At the r2SCAN level, Rh4VTi5 (P4/mmm) shows a g(EF) of 0.93 per eV per atom. At the r2SCAN level, Ga2Pd8Zr (C2/m) shows a g(EF) of 0.45 per eV per atom. According to r2SCAN, Ga2Ir2YLa (P-3m1) has a g(EF) of 0.56 per eV per atom. According to r2SCAN, CrP4 (C2/m) has a g(EF) of 0.24 per eV per atom.